{"formula": "BeSiN2", "sg": "Pm", "xc": "DFT-HSE06", "formation energy [eV/atom]": -1.3}
{"formula": "Sc2Se3", "sg": "R-3", "xc": "DFT-PBEsol", "electronic permittivity": 10.34, "lowest optical vibration at Γ [cm⁻¹]": 91, "highest vibration at Γ, with the longitudinal shift [cm⁻¹]": 313, "largest principal Born charge of Sc [e]": 7.49, "largest principal refractive index": 3.25}